Computed values

HfZrPdCu in Amm2
functional: DFT (r2SCAN)
elastic tensor component C$_{11}$: 211 GPa
elastic tensor component C$_{12}$: 123 GPa
elastic tensor component C$_{13}$: 116 GPa
elastic tensor component C$_{22}$: 170 GPa
elastic tensor component C$_{23}$: 108 GPa
elastic tensor component C$_{33}$: 221 GPa

arsenopyrite-type rhodium diphosphide in P2$_1$/c
functional: hybrid DFT (HSE06)
calculated E$_g$: 0.8 eV
experiment: optical gap = 1.0 eV (powder, 298 K, approximate, diffuse reflectance)

tetragonal Ti-Mo-Ru compound Ti$_4$MoRu$_3$ in P4/mmm
functional: DFT (r2SCAN)
Ti 3d electron count per atom (filled states): 2.8
DOS-weighted average of E − E$_F$ over occupied Ti 3d states: -2.22 eV
Mo 4d electron count per atom (filled states): 5.5
DOS-weighted average of E − E$_F$ over occupied Mo 4d states: -1.88 eV
Ru 4d electron count per atom (filled states): 7.4
DOS-weighted average of E − E$_F$ over occupied Ru 4d states: -2.75 eV

cubic F$_6$Hg$_2$OZn$_2$ in Fd$\bar{3}$m
functional: DFT (r2SCAN)
bulk modulus B$_0$: 114 GPa